## CaAs<sub>2</sub>Se<sub>4</sub> (P2<sub>1</sub>/c, No. 14)
r2SCAN results
volume of the conventional unit cell (Z = 2): 393.4 Å³

## KRhO<sub>2</sub> (R-3m, No. 166)
r2SCAN results
volume of the conventional unit cell (hexagonal axes): 150.8 Å³
number of formula units Z: 3

## ilmenite AgSbO3 (R-3)
r2SCAN results
volume of the conventional unit cell (hexagonal axes): 415.2 Å³
number of atoms in the cell: 30

## Bi3GaP4 (Pm)
r2SCAN results
volume of the conventional unit cell (Z = 1): 233.6 Å³
volume per atom: 29.20 Å³

## KIO<sub>3</sub> (P1, No. 1)
r2SCAN results
volume of the conventional unit cell: 356.8 Å³
number of formula units Z: 4
volume per atom: 17.84 Å³

## Sn3Ge3N8 (R3)
SevenNet-0 (machine-learned potential) results
volume of the conventional unit cell (hexagonal axes, 42 atoms): 570.8 Å³

## Cd3Be3SSe5 (Cm)
MACE-MPA-0 (machine-learned potential) results
volume of the conventional unit cell (24 atoms): 542.1 Å³

## Laves phase KBi<sub>2</sub>
r2SCAN results
volume of the conventional unit cell: 868.9 Å³
number of formula units Z: 8

## Sr<sub>4</sub>AgAs (P2/m, No. 10)
HSE06+D3(BJ) results
volume of the conventional unit cell: 240.8 Å³
number of atoms in the cell: 6

## NiSc<sub>2</sub>N<sub>2</sub> (I4/mmm, No. 139)
r2SCAN results
volume of the conventional unit cell (Z = 2): 117.1 Å³

## NiAs-type PtBi
PBEsol results
volume of the conventional unit cell: 90.53 Å³
number of formula units Z: 2

## TiAg2 (P6/mmm)
PBEsol results
volume of the conventional unit cell (3 atoms): 49.40 Å³

## Ca3AsN (Pm-3m)
r2SCAN+rVV10 results
volume of the conventional unit cell (Z = 1): 105.3 Å³

## Fr2TlRhF6 (Fm-3m)
PBEsol results
volume of the conventional unit cell: 787.5 Å³
number of formula units Z: 4

## ordered Zr<sub>0.5</sub>Ti<sub>0.5</sub>O<sub>2</sub> (P-4m2, No. 115)
PBE results
volume of the conventional unit cell: 65.20 Å³
number of atoms in the cell: 6
volume per atom: 10.87 Å³

## fcc Au
PBEsol results
volume of the conventional unit cell (4 atoms): 67.97 Å³
volume per atom: 16.99 Å³